Calculated properties

Formula & Symmetry & Method & Magnetic moment per formula unit [μB] \\
\hline
Cu$_2$Ta$_2$Se$_5$ & R$\bar{3}$m, no. 166 & r²SCAN+rVV10 & 0.00 \\